DFT results

Formula	Space group	Theory	Computed band gap Eg [eV]
monoclinic AgBaAsS3	C2/m	HSE06	1.99